Simulation summary

r2SCAN+rVV10 gives monoclinic MgGe4O9 [C2] a formation enthalpy of -1.95 eV atom⁻¹. r2SCAN predicts that hexagonal ScMn3Ge2 [P63/mmc] has a formation enthalpy of -0.37 eV atom⁻¹. r2SCAN predicts that LuCoC [P4/mmm] has a formation enthalpy of -0.33 eV atom⁻¹. r2SCAN predicts that BaSr5Ag [P21/m] has a formation enthalpy of -0.03 eV atom⁻¹. r2SCAN gives Tm2Cu2O5 [Pna21] a formation enthalpy of -2.54 eV atom⁻¹. r2SCAN+rVV10 gives monoclinic Y4BBr6 [C2/c] a formation enthalpy of -1.76 eV atom⁻¹. PBE+D3 predicts that orthorhombic CaH2 has a formation enthalpy of -0.65 eV atom⁻¹. Measurements on it find a formation enthalpy of -195 kJ/mol (single crystal, 298 K). r2SCAN predicts that monoclinic Hf2VS4 [C2/m] has a formation enthalpy of -1.61 eV atom⁻¹. r2SCAN gives tetragonal Sc2Zr2CBi2 [I4/mmm] a formation enthalpy of -0.69 eV atom⁻¹. LDA predicts that trigonal ZrNbAlC [P-3m1] has a formation enthalpy of -0.63 eV atom⁻¹. r2SCAN-L gives cubic LiCu2Si [Fm-3m] a formation enthalpy of -0.18 eV atom⁻¹. r2SCAN+rVV10 gives tetragonal Y5SnBi4 [I4/m] a formation enthalpy of -1.04 eV atom⁻¹. HSE06 gives hexagonal Sc2TiO [P63/mmc] a formation enthalpy of -1.48 eV atom⁻¹. PET-OMat-S (machine-learned potential) gives tetragonal Ir3CuZn4 [I4/mmm] a formation enthalpy of -0.16 eV atom⁻¹. HSE06 gives rhombohedral Ca2AlTaO6 [R-3] a formation enthalpy of -3.17 eV atom⁻¹. r2SCAN predicts that hexagonal La4Zn3Si5 [P-6m2] has a formation enthalpy of -0.74 eV atom⁻¹. r2SCAN predicts that orthorhombic Cd2ZnSe2S [Imm2] has a formation enthalpy of -0.80 eV atom⁻¹. r2SCAN+U predicts that monoclinic Mg2Mn3O8 [C2/m] has a formation enthalpy of -2.26 eV atom⁻¹. SOGGA11 gives Sr4Cu4ScAl3N4 [I4mm] (remark: doubtful: it includes the strain energy of another functional's geometry) a formation enthalpy of -0.36 eV atom⁻¹. r2SCAN+rVV10 gives trigonal In2SbTe2 [P-3m1] a formation enthalpy of -0.35 eV atom⁻¹. r2SCAN+U predicts that monoclinic NiAuF5 [C2/c] has a formation enthalpy of -1.58 eV atom⁻¹. r2SCAN+rVV10 gives monoclinic MgWO4 a formation enthalpy of -2.70 eV atom⁻¹. When it is measured, the formation enthalpy is -345.2 kcal/mol (298 K). r2SCAN predicts that monoclinic Mg2CdGeO4 [Cm] has a formation enthalpy of -1.78 eV atom⁻¹. r2SCAN+rVV10 predicts that orthorhombic AcAsS [Pnma] has a formation enthalpy of -1.92 eV atom⁻¹.